Computed values

Zn₃P₂(001)/InGaAs₂(001) [zincblende (100)] heterojunction by r2SCAN+rVV10 with HSE06 band edges → Ev(Zn₃P₂) - Ev(InGaAs₂) 0.212 eV, Ec(Zn₃P₂) - Ec(InGaAs₂) 0.824 eV
CuSeS (Pmn21) by r2SCAN → reflectance at 450 nm 31 %, reflectance at 550 nm 21 %, reflectance at 633 nm 20 %, reflectance at 650 nm 24 %
strontium lanthanum vanadium oxide (Sr₃LaV₂O₈) (Amm2) by r2SCAN+U → VB1–VB2 splitting in the spin channel of the VBM 0.01 eV
yttrium silver titanium sulfide (Y₃Ag₃TiS₈) (R-3m), valence-band holes by r2SCAN + spin-orbit coupling (remark: The undoped crystal's own electrons and holes change the coefficient by 10 μV/K or more up to 10¹⁹ per cm³ at 900 K, and the second set's often at heavier doping and lower temperature too. Those values hang on the gap, and on giving electrons and holes the same relaxation time. r2SCAN usually makes a gap too narrow. HSE06 gives these bands a gap of 1.70 eV) → S (600 K, doping 1e+18 cm⁻³) 679 μV K⁻¹, S (600 K, doping 1e+19 cm⁻³) 485 μV K⁻¹, S (600 K, doping 1e+20 cm⁻³) 288 μV K⁻¹, S (600 K, doping 1e+21 cm⁻³) 109 μV K⁻¹
Mg₂P₂Se₆ (R-3), evaluated at temperature T = 600 K by r2SCAN+rVV10 → median velocity of phonons carrying heat along the worst-conducting direction 1.5 km s⁻¹, median lifetime of heat-carrying phonons along the direction of lowest thermal conductivity 23 ps
CoCu₂Al₈ intermetallic (C2/m) by r2SCAN → ħω_p (intraband, unscreened) 4.83 eV, minimum unscreened plasma energy over polarizations 4.07 eV, lowest volume plasmon energy Ep 16.54 eV, −Re(ε)/Im(ε) at a wavelength of 633 nm 0.27, opaque-surface solar absorptance α_sol 31 %, visible light transmittance of a 10 nm film 13 %
C₇H₉N₃O₄ (P-1) by r2SCAN+rVV10 → electron effective mass for density of states calculations 5.3 m_0, effective density of states in the conduction band at 300 K 3.1e+20 cm^-3, energy offset of the second conduction band from the first 0.12 eV, hole effective mass 5.2 m_0, m*_DOS,h 6.4 m_0, effective density of states for holes at T = 300 K 4.1e+20 cm^-3
CsFe(SO₄)₂ (P-3m1) by r2SCAN+U → VB1–VB2 splitting in the spin channel of the VBM 0.00 eV